Simulation summary

## CsCrS2 [R-3m, #166]
PBEsol results
unit-cell volume (hexagonal axes, Z = 3): 263.6 Å³